compound; symmetry; theory; mean surface energy of the equilibrium shape [J/m²]; share of the equilibrium shape on its main form of face [%]; flatness of the equilibrium shape; elongation of the equilibrium shape; sphericity of the equilibrium shape; formation energy of a 5 nm particle [eV per atom]
Nb₄GaB; Cmcm; DFT-r2SCAN; 2.27; 30; 1.112; 1.07; 0.94; -0.096